Simulation summary

We ran HISS on Lu6UO12 in R-3 (remark: doubtful) and found that its hole mass (harmonic mean over directions) is 2.154 m_e. When Nb2Ru in No. 164 is calculated with DFT-r2SCAN, the states at the Fermi level per eV per atom of its element (Nb 4d) is 0.39 and the states at the Fermi level per eV per atom of its element (Ru 4d) is 0.31. We ran r2SCAN+U+rVV10 and r2SCAN+U and r2SCAN on NiO2 in No. 186 and found that its strongest Raman line is 604 cm-1, its strongest Raman line percent of area is 54, its strongest Raman line efficiency is 3700 ×10⁻⁹ per cm per sr, its total Raman efficiency is 6800 ×10⁻⁹ per cm per sr and its mean electronic permittivity is 9.70. When the (210) surface of Zn2Sn2As3P in C2 is calculated with r2SCAN+rVV10, the surface energy is 0.9 J/m². We ran DFT-PBEsol on Sn2Si4GeC in Cmm2 and found that its formation energy is 0.3 eV per atom. We ran optB88-vdW on Ru2Ge3 in No. 15 (remark: doubtful: the gap is so narrow that the bands may be crossed or inverted) and found that its calculated smallest direct gap is 0.216 eV. Experiment gives Ru2Ge3 (high-temperature, P-4c2) a band gap of 0.34 eV (thermal gap). When HfNi9Al2 in No. 123 is calculated with DFT-r2SCAN, the mean Bader charge (Hf) is 1.58 e, the mean Bader charge (Ni) is -0.62 e and the mean Bader charge (Al) is 2.00 e. When TaMoN2 in No. 31 is calculated with PET-MAD-S 1.6 (machine-learned potential), the bulk modulus is 252 GPa.